First-principles data

[r2SCAN+U] Co1 Mg1 O6 Sr3 in C2/c, no. 15: Co quadrupolar coupling magnitude = 132 MHz, highest-frequency Co NQR line = 25.4 MHz
[DFT (r2SCAN)] Ca2MgAg3Sn4 in P-4m2: Mg quadrupolar coupling magnitude = 2.97 MHz, highest-frequency Mg NQR line = 0.892 MHz
[DFT (r2SCAN)] Au4 Bi1 In3 Sr2 in P-4m2, no. 115: Bi quadrupolar coupling magnitude = 265 MHz, highest-frequency Bi NQR line = 44.2 MHz
[DFT (r2SCAN)] TiCuGa2 in P4/mmm: Cu quadrupolar coupling magnitude = 14.8 MHz, highest-frequency Cu NQR line = 7.38 MHz, zz component of the Ga electric-field-gradient tensor in its principal axis system = 7.69 ×10²¹ V/m², quadrupole asymmetry parameter for gallium = 0.46, Ga quadrupolar coupling magnitude = 31.8 MHz, highest-frequency Ga NQR line = 16.4 MHz
[DFT (r2SCAN)] C1 Nb1 V2 in Cmcm, no. 63: V quadrupolar coupling magnitude = 2.31 MHz, highest-frequency V NQR line = 0.458 MHz, zz component of the C electric-field-gradient tensor in its principal axis system = 0.72 ×10²¹ V/m², quadrupole asymmetry parameter for carbon = 0.07
[r2SCAN+rVV10] Ba1 Cl8 Ga2 Hg1 in R-3, no. 148: Ga quadrupolar coupling magnitude = 23.8 MHz, highest-frequency Ga NQR line = 11.9 MHz
[DFT (r2SCAN)] Co2 Fe2 Y1 in I4/mmm, no. 139: Co quadrupolar coupling magnitude = 24.4 MHz, highest-frequency Co NQR line = 5.24 MHz
[r2SCAN+rVV10] La6GeAs2Se3 in C2/m: As quadrupolar coupling magnitude = 9.99 MHz, highest-frequency As NQR line = 5.09 MHz
[DFT (r2SCAN)] B4 In1 Ir4 in P42/n, no. 86: B quadrupolar coupling magnitude = 1.71 MHz, highest-frequency B NQR line = 0.870 MHz
[DFT (r2SCAN)] Ca1 Ge3 Nb1 in P63/mmc, no. 194: Nb quadrupolar coupling magnitude = 57.0 MHz, highest-frequency Nb NQR line = 9.51 MHz, zz component of the Ge electric-field-gradient tensor in its principal axis system = 3.78 ×10²¹ V/m², quadrupole asymmetry parameter for germanium = 0.12, Ge quadrupolar coupling magnitude = 17.9 MHz, highest-frequency Ge NQR line = 2.98 MHz
[DFT (r2SCAN)] Mn1 Sb2 Ti4 in I4/mcm, no. 140: Mn quadrupolar coupling magnitude = 12.0 MHz, highest-frequency Mn NQR line = 3.59 MHz, zz component of the Sb electric-field-gradient tensor in its principal axis system = 9.15 ×10²¹ V/m², quadrupole asymmetry parameter for antimony = 0.10, Sb quadrupolar coupling magnitude = 120 MHz, highest-frequency Sb NQR line = 36.0 MHz
[r2SCAN+rVV10] SrCaPo2 in R-3m: Ca quadrupolar coupling magnitude = 0.130 MHz, highest-frequency Ca NQR line = 0.028 MHz, zz component of the Po electric-field-gradient tensor in its principal axis system = -0.25 ×10²¹ V/m², quadrupole asymmetry parameter for polonium = 0.00
[r2SCAN+rVV10] Al1 Ca1 K1 Te3 in Cmcm, no. 63: Ca quadrupolar coupling magnitude = 1.57 MHz, highest-frequency Ca NQR line = 0.335 MHz, zz component of the Al electric-field-gradient tensor in its principal axis system = -2.40 ×10²¹ V/m², quadrupole asymmetry parameter for aluminum = 0.53, Al quadrupolar coupling magnitude = 8.49 MHz, highest-frequency Al NQR line = 2.43 MHz
[DFT (r2SCAN)] Ba3 Ca2 Mo2 O12 Sr1 in P-4m2, no. 115: Ca quadrupolar coupling magnitude = 0.188 MHz, highest-frequency Ca NQR line = 0.038 MHz, zz component of the Mo electric-field-gradient tensor in its principal axis system = 0.43 ×10²¹ V/m², quadrupole asymmetry parameter for molybdenum = 0.58, Mo quadrupolar coupling magnitude = 0.226 MHz, highest-frequency Mo NQR line = 0.064 MHz
[r2SCAN+rVV10] B2 F8 Ge1 in C2/m, no. 12: B quadrupolar coupling magnitude = 0.296 MHz, highest-frequency B NQR line = 0.151 MHz
[r2SCAN+rVV10] Cu1 Pt1 Rb1 Se3 in P21/m, no. 11: Cu quadrupolar coupling magnitude = 9.71 MHz, highest-frequency Cu NQR line = 5.38 MHz
[DFT (r2SCAN)] Cr2 Ge1 N1 in R-3m, no. 166: Ge quadrupolar coupling magnitude = 84.6 MHz, highest-frequency Ge NQR line = 14.1 MHz, zz component of the N electric-field-gradient tensor in its principal axis system = -0.68 ×10²¹ V/m², quadrupole asymmetry parameter for nitrogen = 0.10, N quadrupolar coupling magnitude = 0.338 MHz, highest-frequency N NQR line = 0.262 MHz
[DFT (r2SCAN)] Rh3ZnGa2 in P-3m1: Ga quadrupolar coupling magnitude = 2.14 MHz, highest-frequency Ga NQR line = 1.07 MHz
[DFT (r2SCAN)] Mg1 Pd4 Zr3 in I4/mmm, no. 139: Pd quadrupolar coupling magnitude = 18.4 MHz, highest-frequency Pd NQR line = 5.03 MHz
[DFT (r2SCAN)] Ge1 Rh4 Sn3 Sr2 in P-4m2, no. 115: Ge quadrupolar coupling magnitude = 26.8 MHz, highest-frequency Ge NQR line = 4.47 MHz
[DFT (r2SCAN)] Cu4 Ni1 Pd1 in P4/mmm, no. 123: Pd quadrupolar coupling magnitude = 51.5 MHz, highest-frequency Pd NQR line = 15.5 MHz
[DFT (r2SCAN)] Al1 Ga1 Sr1 Zn2 in I4mm, no. 107: Zn quadrupolar coupling magnitude = 6.33 MHz, highest-frequency Zn NQR line = 1.90 MHz, zz component of the Ga electric-field-gradient tensor in its principal axis system = 0.40 ×10²¹ V/m², quadrupole asymmetry parameter for gallium = 0.00, Ga quadrupolar coupling magnitude = 1.66 MHz, highest-frequency Ga NQR line = 0.831 MHz
[r2SCAN+rVV10] Ce3 K3 Mg1 S8 in R-3m, no. 166: Mg quadrupolar coupling magnitude = 0.978 MHz, highest-frequency Mg NQR line = 0.293 MHz
[DFT (r2SCAN)] Al1 Ca3 Ga1 in Cmcm, no. 63: Al quadrupolar coupling magnitude = 1.58 MHz, highest-frequency Al NQR line = 0.473 MHz
[DFT (r2SCAN)] Ga2 Pt2 Sc1 Zn1 in P-3m1, no. 164: Zn quadrupolar coupling magnitude = 3.46 MHz, highest-frequency Zn NQR line = 1.04 MHz, zz component of the Ga electric-field-gradient tensor in its principal axis system = 11.1 ×10²¹ V/m², quadrupole asymmetry parameter for gallium = 0.00, Ga quadrupolar coupling magnitude = 46.1 MHz, highest-frequency Ga NQR line = 23.0 MHz
[DFT (r2SCAN)] Al2 Au4 Mg1 Sr1 in R-3m, no. 166: Mg quadrupolar coupling magnitude = 2.46 MHz, highest-frequency Mg NQR line = 0.737 MHz, zz component of the Al electric-field-gradient tensor in its principal axis system = 1.23 ×10²¹ V/m², quadrupole asymmetry parameter for aluminum = 0.00, Al quadrupolar coupling magnitude = 4.37 MHz, highest-frequency Al NQR line = 1.31 MHz
[r2SCAN+rVV10] K2GeOS2 in C2/m: O quadrupolar coupling magnitude = 5.78 MHz, highest-frequency O NQR line = 1.57 MHz
[DFT (r2SCAN)] SrGeS2 in Pm: Ge quadrupolar coupling magnitude = 75.3 MHz, highest-frequency Ge NQR line = 12.5 MHz
[r2SCAN+rVV10] Cl4 O2 Rb2 U1 in C2/m, no. 12: Cl quadrupolar coupling magnitude = 11.9 MHz, highest-frequency Cl NQR line = 6.39 MHz
[DFT (r2SCAN)] Ge2 Ru3 Sc3 Si1 in P-62m, no. 189: Ru quadrupolar coupling magnitude = 76.2 MHz, highest-frequency Ru NQR line = 22.5 MHz, zz component of the Ge electric-field-gradient tensor in its principal axis system = 4.57 ×10²¹ V/m², quadrupole asymmetry parameter for germanium = 0.00, Ge quadrupolar coupling magnitude = 21.7 MHz, highest-frequency Ge NQR line = 3.61 MHz
[r2SCAN+U] Cr1 Cu1 O6 Sb1 in P42nm, no. 102: Cr quadrupolar coupling magnitude = 32.6 MHz, highest-frequency Cr NQR line = 16.6 MHz, zz component of the Sb electric-field-gradient tensor in its principal axis system = 4.99 ×10²¹ V/m², quadrupole asymmetry parameter for antimony = 0.12, Sb quadrupolar coupling magnitude = 65.5 MHz, highest-frequency Sb NQR line = 19.6 MHz
[r2SCAN+rVV10] Sb2 Sr1 Te4 in Cmcm, no. 63: Sb quadrupolar coupling magnitude = 55.9 MHz, highest-frequency Sb NQR line = 16.8 MHz